Ag2AlMg3 in #123; r2SCAN meta-GGA; unit cell volume (6 atoms) 110.0 Å³
O11Sc2Ti4 in #15; r2SCAN meta-GGA; unit cell volume (68 atoms) 744.6 Å³
CdMgS3Zn in #186; HSE06 hybrid DFT; unit cell volume (Z = 2) 271.8 Å³
CuTi2Se4 in C2/m; r²SCAN+rVV10; unit-cell volume (14 atoms) 268.9 Å³
InNaO in #123; DFT (PBEsol); unit cell volume 49.82 Å³; number of formula units Z 1
NbPt2 in Immm; r2SCAN meta-GGA; volume of the unit cell (6 atoms) 94.92 Å³; volume per atom 15.82 Å³
Ag2F5V in #15; PBE+U; cell volume 479.0 Å³; number of formula units Z 4
Na3O12Si3SnTa in #9; r²SCAN+rVV10; unit cell volume 1020 Å³; number of formula units Z 4
BiO5SiTi in #19; r²SCAN+U+rVV10; unit cell volume 393.0 Å³; number of formula units Z 4
CaCd2Cs2Te4 in #12; r2SCAN meta-GGA; volume of the conventional unit cell (Z = 2) 699.0 Å³; volume per atom 38.83 Å³
CNbRuZr in #187; r2SCAN meta-GGA; volume of the conventional unit cell 116.9 Å³; number of formula units Z 2
BrGaO8S2 in #12; r2SCAN meta-GGA; unit cell volume 355.4 Å³; number of formula units Z 2
Mo in Im-3m; MACE-MPA-0 (machine-learned potential); unit cell volume (2 atoms) 31.29 Å³; volume per atom 15.65 Å³
CdCsDySe3 in #63; B3LYP; volume of the conventional unit cell 824.4 Å³; number of atoms in the cell 24
ZnS in P3m1; r²SCANh+SOC; cell volume V 313.4 Å³; number of formula units Z 8
AlAs2B4P3 in #160; SCAN; volume of the conventional unit cell (hexagonal axes, Z = 3) 420.2 Å³
ordered Mo0.5W0.5O3 in #99; DFT-LDA; unit-cell volume 108.8 Å³; number of atoms in the cell 8
zinc blende cuprous bromide; PET-MAD-S 1.6 (machine-learned potential); cell volume V (8 atoms) 180.2 Å³
GeZrTiO6 in P3m1; DFT (PBE); volume of the unit cell 90.58 Å³; number of formula units Z 1
KGdTe4 in P4/nbm; r2SCAN meta-GGA; volume of the unit cell 417.7 Å³; number of formula units Z 2; volume per atom 34.81 Å³
Ag2Ge2Sb2Se5S in P21; r2SCAN meta-GGA; volume of the conventional unit cell (24 atoms) 624.7 Å³
AlAsGe2 in #17; r²SCAN+rVV10; conventional cell volume 184.4 Å³; number of formula units Z 2
ordered HfGe0.5Si0.5O4 in #12; MACE-MPA-0 (machine-learned potential); unit-cell volume 256.1 Å³; number of atoms in the cell 24
S4W2Zn in #227; HSE06 hybrid DFT; cell volume V (Z = 8) 997.4 Å³; volume per atom 17.81 Å³
Be3CdMg2Se6 in #5; PET-MAD-S 1.6 (machine-learned potential); conventional cell volume 522.9 Å³; number of atoms in the cell 24
ordered In2S1.5Se1.5 in #5; r2SCAN meta-GGA; conventional cell volume 481.2 Å³; number of atoms in the cell 20
strontium aluminum fluoride in #63; r2SCAN meta-GGA; unit cell volume (28 atoms) 366.5 Å³; volume per atom 13.09 Å³
Co2Ta in #227; r2SCAN meta-GGA (remark: doubtful); unit-cell volume 308.2 Å³; number of formula units Z 8
Cu3V2Sb4 in P63/mmc; DFT (PBEsol); cell volume (Z = 2) 322.9 Å³
Al2Cu2HoMg in #20; r2SCAN meta-GGA; volume of the conventional unit cell (Z = 4) 403.7 Å³
O3TiY in #221; PET-OMat-S (machine-learned potential); conventional cell volume (5 atoms) 59.07 Å³
ordered In0.5Al0.5As0.5P0.25Sb0.25 in #38; r2SCAN meta-GGA; unit-cell volume 422.5 Å³; number of atoms in the cell 16